First-principles data

Q: What does r²SCAN shifted to the HSE06 gap give for monoclinic Ag6Si2O7 (silver disilicate) [C2/m]?
A: The computed energy difference ΔE (absorption onset minus band gap) is 0.52 eV, the direct absorption onset at α = 10 μm⁻¹ is 3.29 eV, the linear absorption coefficient (direct transitions, 589 nm) is 1.5 per μm and the limiting efficiency of a 0.5-micrometre-thick solar cell based on the direct absorption spectrum is 16.3 %.

Task: estimate the r²SCAN result for tetragonal Rb2KMg2F7 [I4/mmm].
Answer: average Bader charge of Rb 0.89 e, average Bader charge of K 0.89 e, average Bader charge of Mg 1.79 e and average Bader charge of F -0.89 e

Q: What does r²SCAN give for Ho2Si4CN6 [P21/c]?
A: The zz component of the C electric-field-gradient tensor in its principal axis system is 0.28 ×10²¹ V/m² and the (V_xx − V_yy)/V_zz at the C site is 0.57.

Task: estimate the r²SCAN+rVV10 result for monoclinic Al4SnSe7 [Pc].
Answer: energy above hull (E_hull) 0.0 meV per atom, cohesive energy E_c 4.03 eV per atom, mass per unit volume 4.08 g/cm^3 and formation enthalpy with spin-orbit coupling -0.913 eV per atom

Q: What does r²SCAN give for Sc2B2O [Amm2]?
A: The elastic shear modulus is 83 GPa and the modulus of elasticity is 208 GPa.

Q: What does r²SCAN give for monoclinic Y3Zr2N4 [C2/m]?
A: The computed VBM–CBM gap is 0.00 eV.

Q: What does r²SCAN+SOC give for TlNdSe2 [R-3m]?
A: The intrinsic electrical conductivity in the a direction divided by the relaxation time at 900 K is 0.0021 ×10¹⁸ per Ω m s and the relaxation-time-normalized electrical conductivity of the undoped crystal parallel to the c axis at 900 K is 0.0022 ×10¹⁸ per Ω m s.

Q: What does r²SCAN+rVV10 give for gallium oxide (0001) (corundum type) covered by thallium(0001) (remark: this method failed a lab check: a work of adhesion's change between two substrates)?
A: The work of interfacial separation per unit area is 0.82 J/m2, the adhesion work (no more than twice the surface energy of the metal) is 0.82 J/m2 and the contact angle is 41 degrees.

Q: What does GGA-PBEsol give for the (010) face of monoclinic ZnGePAs [Cc] (slab thickness = 11.8 Å)?
A: The conduction band minimum below the vacuum level is 4.59 eV.

Q: What does r²SCAN+rVV10 give for monoclinic YBiS3 [P21/m] (temperature: 300 K)?
A: The lattice thermal conductivity along the a axis within a single 100 nm grain is 2.0 W m⁻¹ K⁻¹, the b-axis κ_ph within one 100 nm crystallite is 4.1 W m⁻¹ K⁻¹ and the c-axis lattice thermal conductivity of a single 100 nm grain is 0.49 W m⁻¹ K⁻¹.

Task: estimate the r²SCAN result for Sc3Ni8Zn [R3m].
Answer: bulk modulus B_0 160 GPa

Task: estimate the GGA-PBEsol result for tetragonal Ti2Ta2Ru [I4/mmm].
Answer: lowest zone-center optical phonon frequency (negative if imaginary) 98.50 cm⁻¹

When Sr2HoSbO6 (tetragonal) is measured, the density is 6.69 g/cm³.
Task: estimate the r²SCAN result for monoclinic Sr2HoSbO6 [P21/c] (remark: 4f levels left out).
Answer: energy above hull (E_hull) 0.0 meV per atom, mass per unit volume 6.64 g/cm^3 and formation enthalpy with spin-orbit coupling -2.959 eV per atom

Task: estimate the r²SCAN result for monoclinic Y6CP2Te3 [C2/m].
Answer: elastic shear modulus 53.6 GPa, modulus of elasticity 131 GPa, Poisson's ratio 0.23, mass per unit volume 5.53 g/cm^3, B 79.9 GPa and universal anisotropy factor A_U 0.39

Q: What does DFT-LDA give for cubic NbFeAs [F-43m]?
A: The harmonic mean of the directional hole effective masses is 0.879 m0.

Q: What does HSE06+BSE give for a sheet of GeS [P63mc] (1 layer)?
A: The ground-state direct-exciton binding energy is 1.050 eV and the excitation energy of the lowest-lying bright excitonic state is 2.421 eV.